DFT results

formula, space group, theory, remark, net spin moment [Bohr magnetons per atom]
rhombohedral ScAl2V8(BO3)11, R32, DFT-r2SCAN, the magnetic order is undecided, 0.29
MgVSe2, C2/m, PBEsol+SOC, -, 0.00